Calculated properties

Task: estimate the DFT (r2SCAN) result for Au8ZnGe2 (space group C2/m).
Answer: volume 18.7 Å^3/atom